When negative charge carriers (e⁻) in Y4Te3S4 in C2/m is calculated with r2SCAN with spin–orbit coupling, the maximum power factor divided by relaxation time at 300 K is 40 ×10¹⁰ W/(m K² s), the maximum power factor divided by relaxation time at 600 K is 67 ×10¹⁰ W/(m K² s) and the maximum power factor divided by relaxation time at 900 K is 80 ×10¹⁰ W/(m K² s). We ran r2SCAN+rVV10 on Sn3SbTe2 in Immm and found that its nearest-neighbour Sn–Sb distance is 3.04 Å and its nearest-neighbour Sn–Te distance is 3.10 Å.